DFT results

r2SCAN+rVV10 predicts that SrAgP(0001)/Si(111), fit 2 has a shortest distance across of 2.27 Å.